BaHf4Se8 in R-3m by r²SCAN+rVV10 => optical dielectric constant (real part, 633 nm) 8.0, ε″(633 nm) 0.35
At3CsV in P6_3/mmc, #194 by r²SCAN+rVV10 => magnetization M 0.00 μ_B/atom